DFT results

## BaCoO2 (P3121)
PBEsol+DMFT at 600 K, paramagnetic results
largest instantaneous local magnetic moment along one axis from DMFT: 2.86 μ_B
largest long-lived local moment along one axis in paramagnetic DMFT: 2.83 μ_B
E_g (DMFT, paramagnetic): 2.6 eV